DFT results

monoclinic Al<sub>3</sub>SbSe<sub>4</sub> (No. 11)
functional: r2SCAN+rVV10
conventional cell volume: 416.8 Å³
number of formula units Z: 2
volume per atom: 26.05 Å³

monoclinic GaPdSc<sub>4</sub> (No. 8)
functional: DFT-r2SCAN
conventional cell volume: 253.9 Å³
number of atoms in the cell: 12

monoclinic Zn<sub>3</sub>V<sub>2</sub>Nb<sub>4</sub>C<sub>3</sub> (No. 15)
functional: DFT-r2SCAN
conventional cell volume: 648.5 Å³
number of formula units Z: 4

monoclinic YHo<sub>2</sub>Rb<sub>3</sub>Se<sub>6</sub> (No. 12)
functional: r2SCAN+rVV10
conventional cell volume: 716.4 Å³
number of atoms in the cell: 24
volume per atom: 29.85 Å³

cubic TiAu<sub>3</sub>NaTe<sub>4</sub> (No. 215)
functional: DFT-r2SCAN
conventional cell volume (9 atoms): 272.7 Å³

orthorhombic RePaN<sub>3</sub> (No. 62)
functional: DFT-r2SCAN
conventional cell volume (Z = 4): 236.8 Å³

rhombohedral VHfGe<sub>2</sub> (No. 166)
functional: PET-OMat-S (machine-learned potential)
conventional cell volume (hexagonal axes): 213.3 Å³
number of atoms in the cell: 12
volume per atom: 17.78 Å³

Mn5O8 (R-3)
functional: r2SCAN+U
conventional cell volume (hexagonal axes): 1247 Å³
number of atoms in the cell: 117

monoclinic Mn<sub>3</sub>Sm<sub>2</sub>Sb<sub>4</sub>S<sub>12</sub> (No. 12)
functional: r2SCAN0
conventional cell volume (Z = 2): 940.4 Å³
volume per atom: 22.39 Å³

rhombohedral MoV<sub>2</sub>N<sub>3</sub> (No. 155)
functional: DFT (LDA)
conventional cell volume (hexagonal axes, 18 atoms): 158.2 Å³
volume per atom: 8.788 Å³

orthorhombic IrRuO<sub>4</sub> (No. 65)
functional: DFT-r2SCAN
conventional cell volume (12 atoms): 126.4 Å³

orthorhombic Cu<sub>7</sub>Rh<sub>2</sub> (No. 69)
functional: HISS
conventional cell volume (Z = 4): 443.4 Å³

rhombohedral BiNaSeTe (No. 160)
functional: DFT-PBE
conventional cell volume (hexagonal axes, 12 atoms): 366.6 Å³

tetragonal Cu<sub>2</sub>Nb<sub>3</sub>Ti<sub>2</sub> (No. 139)
functional: DFT-r2SCAN
conventional cell volume (14 atoms): 221.9 Å³
volume per atom: 15.85 Å³

scheelite-type lead(II) molybdate
functional: DFT-PBEsol
conventional cell volume: 352.6 Å³
number of atoms in the cell: 24
volume per atom: 14.69 Å³

CuPt-ordered Ga<sub>2</sub>SbAs (No. 160)
functional: r2SCAN+rVV10
conventional cell volume (hexagonal axes): 305.6 Å³
number of formula units Z: 3

FeIrRh3 (Cm)
functional: DFT-PBEsol
remark: not the ground state
conventional cell volume: 132.3 Å³
number of atoms in the cell: 10

half-Heusler BiMgLi (No. 216)
functional: DFT-r2SCAN
conventional cell volume: 312.3 Å³
number of formula units Z: 4

orthorhombic PbSnSi<sub>2</sub>O<sub>8</sub> (No. 65)
functional: DFT (LDA)
conventional cell volume: 241.8 Å³
number of formula units Z: 2
volume per atom: 10.07 Å³

rhombohedral Al<sub>5</sub>CuCo (No. 160)
functional: DFT-PBEsol
conventional cell volume (hexagonal axes): 297.1 Å³
number of atoms in the cell: 21
volume per atom: 14.15 Å³

orthorhombic Mo<sub>3</sub>TaTe<sub>8</sub> (No. 44)
functional: rev-vdW-DF2
conventional cell volume: 612.9 Å³
number of atoms in the cell: 24

cubic GaAl<sub>3</sub>Co<sub>4</sub> (No. 229)
functional: DFT (LDA)
conventional cell volume (16 atoms): 175.9 Å³

trigonal Cu<sub>2</sub>EuCaSb<sub>2</sub> (No. 164)
functional: DFT-r2SCAN
conventional cell volume (Z = 1): 144.1 Å³

monoclinic VNbLa<sub>2</sub>O<sub>6</sub> (No. 14)
functional: DFT-r2SCAN
conventional cell volume: 258.0 Å³
number of atoms in the cell: 20

orthorhombic Al<sub>3</sub>Zn<sub>8</sub>Ca<sub>3</sub> (No. 71)
functional: DFT-r2SCAN
conventional cell volume: 518.0 Å³
number of atoms in the cell: 28
volume per atom: 18.50 Å³

monoclinic PbCl<sub>2</sub>·2H<sub>2</sub>O (No. 4)
functional: r2SCAN+rVV10
conventional cell volume (Z = 2): 253.3 Å³

zinc telluride (ZnTe)
functional: LAK
conventional cell volume (Z = 4): 241.7 Å³

tetragonal Zr<sub>3</sub>GeO<sub>8</sub> (No. 121)
functional: rigid-ion Morse (force field)
conventional cell volume: 265.9 Å³
number of formula units Z: 2

pyrite cobalt disulfide
functional: DFT-PBEsol
conventional cell volume: 157.7 Å³
number of atoms in the cell: 12

orthorhombic NbZr<sub>2</sub>TiO<sub>8</sub> (No. 47)
functional: MACE-MPA-0 (machine-learned potential)
conventional cell volume: 149.3 Å³
number of atoms in the cell: 12
volume per atom: 12.44 Å³

orthorhombic Ti<sub>6</sub>MoZrS<sub>16</sub> (No. 71)
functional: PET-OMat-S (machine-learned potential)
conventional cell volume: 964.6 Å³
number of formula units Z: 2
volume per atom: 20.10 Å³

YSc2Al2N5 (R3m)
functional: DFT-PBEsol
conventional cell volume (hexagonal axes, Z = 3): 319.5 Å³